{"formula": "La2RuSi", "sg": "R3m", "xc": "r2SCAN+rVV10", "magnetisation [T]": 0.019, "spin polarisation at Fermi level [%]": 23}
{"formula": "Mg30MnFeO32", "sg": "P4/mmm", "xc": "r2SCAN+U", "site moments (Mn) [μB]": 4.19, "site moments (Fe) [μB]": -3.39}